Computed values

Formula, Space group, Functional, Result
CrNb4, R-3m, r²SCAN+rVV10, "cell volume (hexagonal axes, Z = 3) 248.3 Å³"
Ti4CN3, P2/c, PBEsol, cell volume V 151.0 Å³; number of atoms in the cell 16
Zr3Hf2S10, C2/m, PET-OMAD-S+D3(BJ) (machine-learned potential), unit-cell volume 610.9 Å³; number of formula units Z 2
Sn6Cu5Au, P-3m1, PET-OMat-S (machine-learned potential), unit cell volume (Z = 1) 241.3 Å³; volume per atom 20.11 Å³
Zr3Pt2Si4, C2/m, r²SCAN-L, unit cell volume (18 atoms) 302.8 Å³
CdSe (cadmium selenide), R3m, PBEsol, unit cell volume (hexagonal axes) 844.0 Å³; number of atoms in the cell 30; volume per atom 28.13 Å³
In5BSbPAs4, Pm, PBEsol, unit cell volume (12 atoms) 316.5 Å³
Ga2Cu2Te3S, C2, HSE06, volume of the conventional unit cell 403.7 Å³; number of formula units Z 2